{"formula": "Au8V", "sg": "I4/mmm", "xc": "r2SCAN", "incompressibility [GPa]": 146}
{"formula": "GeO", "sg": "Pbcm", "case": "holes", "xc": "HSE06 with spin–orbit coupling", "maximum power factor per unit relaxation time (PF/τ) at 300 K [×10¹⁰ W/(m K² s)]": 9.6, "maximum power factor per unit relaxation time (PF/τ) at 600 K [×10¹⁰ W/(m K² s)]": 23, "maximum power factor per unit relaxation time (PF/τ) at 900 K [×10¹⁰ W/(m K² s)]": 39}
{"formula": "Ba2Pd3CuGa4", "sg": "P-4m2", "xc": "r2SCAN", "electric field gradient V_zz at Ba [×10²¹ V/m²]": 0.74, "asymmetry parameter η of the Ba EFG tensor": 0.17, "Ba NQCC (absolute value) [MHz]": 4.24, "Ba NQR frequency ν_NQR (highest line) [MHz]": 2.13, "electric field gradient V_zz at Cu [×10²¹ V/m²]": 3.60, "asymmetry parameter η of the Cu EFG tensor": 0.00}
{"formula": "W2ScLaC3", "sg": "Cm", "xc": "r2SCAN", "imaginary part of the dielectric constant due to interband transitions at 0.5 eV": 61, "imaginary part of the dielectric constant due to interband transitions at 0.75 eV": 42, "imaginary part of the dielectric constant due to interband transitions at 1 eV": 38, "imaginary part of the dielectric constant due to interband transitions at 1.25 eV": 30, "imaginary part of the dielectric constant due to interband transitions at 1.5 eV": 21, "imaginary part of the dielectric constant due to interband transitions at 2 eV": 13}
{"formula": "Pt2MoW", "sg": "Pmm2", "xc": "r2SCAN", "formation energy per atom [eV per atom]": -0.3}
{"formula": "Zn2Cd6SSe7", "sg": "P3m1", "case": "+4.5% biaxial strain in the (0001) plane", "xc": "rev-vdW-DF2", "strain energy [meV atom⁻¹]": 26.38, "average in-plane normal stress (+ tensile, − compressive) [GPa]": 3.225}
{"formula": "MnLiFr2O4", "sg": "Cmc21", "xc": "r²SCAN+U", "n-type DOS effective mass [m_e]": 11, "effective conduction band density of states (300 K) [cm⁻³]": 9.1e+20, "energy offset of the next same-spin conduction band [eV]": 0.03, "hole effective mass m_h* [m_e]": 5.7, "valence band DOS mass [m_e]": 7.3, "effective density of states at the valence band edge at 300 K [cm⁻³]": 5e+20}
{"formula": "PtHgCl5", "sg": "C2/c", "xc": "r²SCAN+rVV10", "CIE 1976 lightness": 47, "a* value": -2, "CIELAB b*": -7, "CIELAB chroma C*": 7}
{"formula": "TcCsCl6", "sg": "R-3m", "xc": "PBEsol", "D(E) averaged from about 0.2 eV below to about 0.2 eV above E_F [states/eV per atom]": 1.139}
{"formula": "Cu2Cd0.75Mn0.25SiS4", "sg": "Pmn21", "case": "random alloy", "xc": "HSE06", "computed band-gap energy [eV]": 2.5}
{"formula": "Rh4MnZr5", "sg": "P4/mmm", "xc": "HSE06", "remark": "doubtful", "D(E) averaged from about 0.2 eV below to about 0.2 eV above E_F [states/eV per atom]": 0.517}
{"formula": "aluminum monoxycarbide (Al2CO)", "sg": "I-42d", "xc": "diffusion Monte Carlo on cohesion (with LDA's fixed nodes, against r²SCAN)", "DMC correction to the cohesive energy [eV per atom]": -0.05}
{"formula": "tetragonal ZrO2(001)/Cu2ZnGeSe4(001) junction", "xc": "r²SCAN+rVV10", "separation work [J/m2]": 0.36, "shortest interfacial contact distance [Å]": 2.09, "interface dipole [eV]": -0.52}
{"formula": "Ga2Cu2TeS3", "sg": "C2", "case": "substitutional Tm on the Cu site, in the growth that favours it most", "xc": "r²SCAN with HSE06 band edges", "remark": "further charges may be stable", "E_f(q = +2, E_F = E_VBM) [eV]": 0.64, "E_f(q = +1, E_F = E_VBM) [eV]": 1.69, "E_f(q = 0, E_F = E_VBM) [eV]": 2.74}
{"formula": "Ca2AgTeO6", "sg": "P1", "xc": "r2SCAN", "Ag-site μ_spin magnitude (incl. SOC) [Bohr magnetons]": 0.43}
{"formula": "Ag2RbCs2Br7", "sg": "I4/mmm", "xc": "r²SCAN+rVV10", "Fermi-level DOS projected onto Ag 4d orbitals (per eV per Ag atom)": 0.29, "Fermi-level DOS projected onto Br 4p orbitals (per eV per Br atom)": 0.22}